Calculated properties

formula	space group	functional	color coordinate L*	CIE a*	color parameter b*	metric chroma C*ab
ScPtSi	P-62m	r²SCAN	72	2	2	3